Computed values

Pd₇AsP₂ in I4/mmm, no. 139 by r²SCAN => average Bader charge of Pd -0.02 e, average Bader charge of As 0.05 e, average Bader charge of P 0.05 e
SnCl₂·2H₂O in P2₁/c, no. 14 by r2SCAN+rVV10 => Sn phonon band center 93 1/cm, O phonon band center 410 1/cm, H phonon band center 1672 1/cm, Cl phonon band center 144 1/cm
Ca₂SrF₆ in I4/mmm, no. 139 by r2SCAN shifted to the HSE06 gap => direct absorption onset at α = 1 μm⁻¹ 9.35 eV, calculated blueshift of the absorption onset from the bandgap 0.19 eV, direct absorption onset at α = 10 μm⁻¹ 9.81 eV, α_dir(589 nm) 0.00 per μm, maximum theoretical PV efficiency for a 0.5-micrometer-thick absorber (direct absorption only) 0.0 %
Ag₆SiO₈Se in I4₁/amd, no. 141, point defect Al_Si by r2SCAN with HSE06 band edges => (0/-) level relative to the valence band maximum 0.19 eV, (0/-) level's depth below the conduction band minimum 0.62 eV